Calculated properties

Task: estimate the r2SCAN+D4 result for zinc-blende BeS in F-43m.
Answer: unit cell volume 114.3 Å³ and number of formula units Z 4

Task: estimate the PET-OMat-S (machine-learned potential) result for ZnCuCaGe2 in I-4m2.
Answer: cell volume V (Z = 2) 185.0 Å³